First-principles data

RuPt2 (#164)
functional: PET-OMAD-S (machine-learned potential)
entropy at 298.15 K: 108.03 J/(mol K)